Computed values

r2SCAN meta-GGA gives W2NiPt [Pmm2] a volume of the unit cell of 57.36 Å³ and a number of formula units Z of 1.